First-principles data

DFT-r2SCAN gives Bi2SeS2 in R-3m, No. 166 a unit cell volume (hexagonal axes) of 425.4 Å³ and a number of atoms in the cell of 15.
DFT-r2SCAN predicts that Mn2IrAl in I-4m2, No. 119 has a unit cell volume of 110.4 Å³ and a number of formula units Z of 2.
HISS predicts that IrAl8 in I4/mmm has a cell volume V of 273.7 Å³, a number of atoms in the cell of 18 and a volume per atom of 15.21 Å³.
r²SCAN+rVV10 predicts that Na2CaZn3As4 in P2_1/m, No. 11 has a volume of the conventional unit cell (20 atoms) of 403.6 Å³.
DFT (LDA) gives AlBNP in P-6m2, No. 187 a volume of the conventional unit cell (Z = 1) of 55.77 Å³ and a volume per atom of 13.94 Å³.
DFT-r2SCAN gives diplatinum silicide (Pt2Si) in Fm-3m, No. 225 a unit cell volume (12 atoms) of 184.9 Å³ and a volume per atom of 15.41 Å³.
rSCAN predicts that ScAl2B6 in P6/mmm, No. 191 has a conventional cell volume of 80.01 Å³ and a number of formula units Z of 1.
DFT-r2SCAN predicts that Li2SiAs2 in Fdd2 has a volume of the conventional unit cell (40 atoms) of 778.8 Å³.
r²SCAN+rVV10 gives OsPt5 in Cmmm, No. 65 a conventional cell volume of 178.8 Å³ and a number of formula units Z of 2.
PET-OMAD-S (machine-learned potential) predicts that nickel selenide (NiSe) in Fm-3m, No. 225 has a unit cell volume of 117.4 Å³, a number of formula units Z of 4 and a volume per atom of 14.68 Å³.
PET-OMat-S (machine-learned potential) predicts that ZrPdSi3 in P2/m has a conventional cell volume of 166.5 Å³, a number of atoms in the cell of 10 and a volume per atom of 16.65 Å³.
DFT-r2SCAN gives TaRh in Pmma, No. 51 a conventional cell volume (4 atoms) of 62.84 Å³.
DFT-r2SCAN predicts that NbPt3Zn2 in P4/mmm, No. 123 has a unit cell volume (Z = 1) of 88.98 Å³ and a volume per atom of 14.83 Å³.
HSEsol gives cesium silver antimony chloride double perovskite in Fm-3m, No. 225 a cell volume V (40 atoms) of 1189 Å³.
DFT-r2SCAN predicts that Fe3Rh in P4/mmm, No. 123 has a unit cell volume (Z = 1) of 50.48 Å³.
r²SCAN+rVV10 predicts that rhombohedral graphite (carbon) has a cell volume (hexagonal axes, 6 atoms) of 52.43 Å³.
DFT-HSE06 gives NbMo5 in Cmmm, No. 65 a unit cell volume (12 atoms) of 189.1 Å³.
PET-OMat-S (machine-learned potential) predicts that Ta3Ru in P4/mmm has a volume of the conventional unit cell of 68.32 Å³, a number of formula units Z of 1 and a volume per atom of 17.08 Å³.
PET-OMat-S (machine-learned potential) gives BiSc3In2N6 in P3m1, No. 156 a unit cell volume (Z = 1) of 154.6 Å³.
rVV10 gives uranium diarsenide (UAs2) in P4/nmm, No. 129 a volume of the unit cell of 132.9 Å³ and a number of atoms in the cell of 6.
GFN1-xTB (tight binding) gives WC-type vanadium nitride a unit cell volume of 15.61 Å³ and a number of atoms in the cell of 2.
SevenNet-0 (machine-learned potential) predicts that Cu3TeS3Cl in R3m, No. 160 has a conventional cell volume (hexagonal axes) of 491.5 Å³ and a number of atoms in the cell of 24.
DFT-r2SCAN predicts that wolframite-type gallium tantalate has a volume of the conventional unit cell (12 atoms) of 127.2 Å³.
rev-vdW-DF2 predicts that V4SeS3Te4 in Cm, No. 8 has a conventional cell volume of 508.9 Å³ and a number of formula units Z of 2.
PET-OMat-S (machine-learned potential) predicts that SrLaAu4Sn4 in P4mm, No. 99 has a conventional cell volume of 255.3 Å³ and a number of formula units Z of 1.
DFT-r2SCAN predicts that PaRh6SbAs3 in P-6m2, No. 187 has a volume of the unit cell (11 atoms) of 180.9 Å³.
PET-OMat-S (machine-learned potential) predicts that PbZn3Te4 in P-43m, No. 215 has a unit cell volume of 272.9 Å³ and a number of atoms in the cell of 8.
DFT-HSE06 gives Au3Zn8 in C2/m, No. 12 a cell volume of 335.5 Å³ and a number of formula units Z of 2.
BEEF-vdW predicts that Al3SbTe2 in C2/m, No. 12 has a conventional cell volume of 299.8 Å³, a number of formula units Z of 2 and a volume per atom of 24.98 Å³.
PET-OMat-S (machine-learned potential) gives CGe7 in Pmm2, No. 25 a volume of the unit cell (8 atoms) of 163.5 Å³.
r²SCAN+U+rVV10 gives KLaFeO3Br in P4/nmm, No. 129 a conventional cell volume of 250.5 Å³ and a number of formula units Z of 2.
DFT-PBEsol gives Ti2VIn in P4/mmm, No. 123 a unit cell volume (4 atoms) of 66.32 Å³.